| Formula | Space group | Theory | Remark | Result |
|---|---|---|---|---|
| KRhSb | P4/nmm | r²SCAN | - | total spin moment 0.17 μB/formula unit |
| Co2NiCuAl6 | P3m1 | r²SCAN | - | total magnetic moment 0.00 μB per formula unit |
| LiBC | P6_3/mmc | r²SCAN | - | magnetic moment per formula unit 0.00 μB |
| LiBa2TiO6 | Fm-3m | r²SCAN+rVV10 | doubtful: a missing or small moment may come from starting with too little spin, or none | net moment per formula unit 0.00 μB |